Within DFT (r2SCAN), tetragonal Cu4P3Sr (P4/mmm) is found to have a total spin moment of 0.00 μB per formula unit. rhombohedral Ge4Pd3 (R-3m) was studied in DFT-PBEsol, where its total spin moment equals 0.00 μB per formula unit. hexagonal GaSc6Si2 (P-62m) was studied in DFT (r2SCAN), where its total spin moment equals 5.00 μB/formula unit. Within r²SCAN+rVV10, NaPa3O8 (I4/mmm) is found to have a total magnetic moment of 0.00 μB/formula unit. Pd2Ni3 (I4/mmm) was studied in DFT-PBE (remark: another spin order may be lower), where its total magnetization per formula unit equals 2.5 Bohr magnetons. Within DFT-PBEsol, triclinic LaNiO4 (P-1) (remark: other calculations of this phase find no net moment) is found to have a net magnetic moment of 0.99 μB per formula unit. hexagonal CeCuGe (P63/mmc) was studied in hybrid DFT (HSE06), where its total magnetic moment equals 1.02 μB/formula unit. orthorhombic CrF7FeTl2 (Imma) was studied in PBE+U (remark: another spin order may be lower), where its total magnetization per formula unit equals 7.00 Bohr magnetons. Within r²SCAN+rVV10, rhombohedral CdO3Se (R-3) is found to have a net moment of 0.00 μB/formula unit. monoclinic HfO6Pb2 (P2/c) was studied in DFT (r2SCAN), where its magnetic moment equals 0.00 μB/formula unit. Within hybrid DFT (HSE06), rhombohedral CrMn2O6Zn (R3) (remark: another spin order may be lower) is found to have a net moment of 4.0 μB/formula unit. tetragonal Pd5TeY (P4/mmm) was studied in DFT (r2SCAN), where its total magnetic moment equals 0.00 μB per formula unit.